melilite-type Ba2MgGe2O7, hole transport by HSE06 + SOC (remark: The holes are so heavy that they may hop rather than move in bands, which the calculation assumes) -> Seebeck coefficient at 600 K and a carrier concentration of 1e+18 cm⁻³ 841 uV/K, Seebeck coefficient at 600 K and a carrier concentration of 1e+19 cm⁻³ 643 uV/K, Seebeck coefficient at 600 K and a carrier concentration of 1e+20 cm⁻³ 444 uV/K, Seebeck coefficient at 600 K and a carrier concentration of 1e+21 cm⁻³ 246 uV/K
Ba3Sr4(BO3)3F5 (No. 186) by HSE06 hybrid DFT -> calculated energy band gap 6.19 eV
Ti4MoC4 (titanium molybdenum carbide) (No. 87) by r2SCAN meta-GGA -> heat of formation -0.81 eV/atom
BaGe2 (barium germanide) (No. 164) by r2SCAN meta-GGA -> average volume of barium atoms by Bader partitioning 28.2 Å³, average volume of germanium atoms by Bader partitioning 27.8 Å³
TlYCl6 (P21/c) by r2SCAN+rVV10 -> heat of formation -1.78 eV/atom
ScSi (scandium silicide) (No. 62) by r2SCAN meta-GGA -> electron-phonon resistivity at 300 K 19.0 μΩ cm [experimental value: ScSi (Cmcm): resistivity 30 μΩ cm (293 K)]
amorphous Nb94Ta6 oxide by r2SCAN+rVV10 (remark: a learned potential made the glass; the cells have voids) -> site-averaged Nb Born charge 6.23 e, site-averaged O Born charge -2.50 e, site-averaged Ta Born charge 6.51 e
intermetallic BaCa2Ag2 (No. 11) by r2SCAN meta-GGA (remark: metallic, and in good metals electrons carry most of the heat) -> B/G ratio 2.98, speed of longitudinal sound waves 2.96 km/s, transverse sound velocity 1.42 km/s, mean sound velocity vm 1.60 km/s, Debye temperature (ΘD) 147 K, κph,min 0.31 W/(m·K)